Calculated properties

With DFT (r2SCAN), we obtain for CaTm₅MgS₈ (Cmc2₁, No. 36) (remark: 4f moments left out) a magnetic moment of 0.00 μB per formula unit. Calculations on ilmenite nickel titanate with r2SCAN+U yield a total magnetic moment of 0.00 μB per formula unit. Calculations on URhPtGaGe (P4/nmm, No. 129) with DFT (r2SCAN) yield a magnetic moment per formula unit of 0.00 μB. Calculations on PdInSb (P4₂/mmc, No. 131) with r2SCAN+rVV10 yield a net moment per formula unit of 0.00 μB. With HSE03, we obtain for Mg₆RuS₆O₂ (I4/mmm, No. 139) (remark: another spin order may be lower) a magnetic moment per formula unit of 2.00 μB. With r2SCAN+rVV10, we obtain for V₂AlAs₃ (P3m1, No. 156) a net magnetic moment per formula unit of 0.00 μB. Calculations on Mn₂CrS₆ (C2/m, No. 12) with r2SCAN+rVV10 yield a total magnetic moment of 8.17 μB per formula unit. With DFT (r2SCAN), we obtain for Rb₄V₂O₇ (P3̄m1, No. 164) a magnetic moment of 0.00 μB/formula unit. Calculations on SrPtS₂ (C2/m, No. 12) with DFT (PBE) yield a total magnetic moment of 0.00 μB per formula unit. Calculations on CsLa₃O₄F₂ (P3̄m1, No. 164) with hybrid DFT (HSE06) yield a total spin moment of 0.00 μB per formula unit. Calculations on Lu₆Co₆Ni₁₆Al (P3m1, No. 156) with DFT (r2SCAN) (remark: the magnetic order is undecided) yield a total spin moment of 0.00 μB/formula unit. With r2SCAN+rVV10, we obtain for reidite-type hafnium silicate a net moment per formula unit of 0.00 μB. Calculations on BaSrBiI (R3m, No. 160) with r2SCAN+rVV10 yield a total spin moment of 0.00 μB/formula unit. With DFT (PBEsol), we obtain for Fe6Al2N (P4/mmm) (remark: another spin order may be lower) a net moment of 8.68 μB/formula unit. Calculations on rocksalt strontium polonide with hybrid DFT (HSE06) yield a net moment per formula unit of 0.00 μB. With DFT (PBEsol), we obtain for MnNiAl₂ (P4/mmm, No. 123) a net moment of 2.01 μB/formula unit. With DFT (r2SCAN), we obtain for HfVSn₄ (I4/mcm, No. 140) a net magnetic moment of 0.94 μB/formula unit. Calculations on Ag₃CuS₂ (Pmmn, No. 59) with DFT (r2SCAN) yield a total spin moment of 0.00 μB per formula unit. Calculations on NaCoCrF6 (R3) with DFT (PBE) yield a net magnetic moment per formula unit of 0.00 μB. With DFT (r2SCAN), we obtain for KBa₂RuNb₂O₉ (P2/m, No. 10) a total magnetic moment of 0.00 μB/formula unit. Calculations on KGa₃ (I4̄m2, No. 119) with DFT (r2SCAN) yield a net moment of 0.00 μB per formula unit. Calculations on Cs₂HgPdCl₆ (Fm3̄m, No. 225) with r2SCAN+rVV10 yield a net moment of 0.00 μB/formula unit. With HSEsol, we obtain for Ba3EuTi4O10 (I4/mmm) (remark: another spin order may be lower) a net magnetic moment of 7.39 μB/formula unit. With HISS, we obtain for Mn₄Pd₈MgInBi₂ (C2/m, No. 12) (remark: another spin order may be lower) a total spin moment of 19.09 μB per formula unit.